{"compound": "CoMnV2", "space_group": "P4/mmm", "method": "r2SCAN", "remark": "doubtful", "magnetic moment per formula unit [μB]": 1.92}